First-principles data

r²SCAN+SOC run on C16H6F4N4 in P21/c finished: valence-band spin splitting = 0.00 meV, valence-band linear Rashba/Dresselhaus spin-splitting coefficient = 0.00 eV Å, spin splitting Δ_CB = 0.00 meV, conduction-band spin-splitting coefficient α = 0.00 eV Å